Computed values

At the PET-OMat-S (machine-learned potential) level, Ga<sub>5</sub>PAs<sub>3</sub>Sb in R3m, no. 160 shows a unit cell volume (hexagonal axes, 30 atoms) of 732.5 Å³.
According to LDA+U, U<sub>2</sub>RbKO<sub>6</sub> in Fm-3m, no. 225 has a cell volume V of 629.0 Å³ and a number of formula units Z of 4.
According to DFT-PBEsol, CdMgSTe in R3m, no. 160 has a volume of the conventional unit cell (hexagonal axes) of 682.3 Å³ and a number of formula units Z of 6.
According to DFT-r2SCAN, Mn<sub>4</sub>TaZr in R3m, no. 160 has a unit cell volume (hexagonal axes, Z = 3) of 277.4 Å³.
According to PET-MAD-S 1.6 (machine-learned potential), MgSrLiSiN<sub>3</sub> in C2/m, no. 12 has a conventional cell volume (Z = 4) of 345.6 Å³.
At the r2SCAN+U level, Mn<sub>3</sub>BiO<sub>8</sub> in P4<sub>3</sub>32, no. 212 shows a unit cell volume of 608.2 Å³ and a number of atoms in the cell of 48.
At the DFT-PBEsol level, InB<sub>3</sub>P<sub>4</sub> in P-4m2, no. 115 shows a conventional cell volume of 114.3 Å³ and a number of atoms in the cell of 8.
According to DFT-r2SCAN, Yb<sub>4</sub>Ge<sub>3</sub>O<sub>9</sub>F<sub>6</sub> in Cmcm, no. 63 has a cell volume (Z = 4) of 1104 Å³ and a volume per atom of 12.55 Å³.